compound	theory	interface energy [J/m^2]
Pt3In/gallium nitride (000-1) stack	DFT (r2SCAN)	0.59
lithium/gallium phosphide (110) stack	DFT (r2SCAN)	-2.48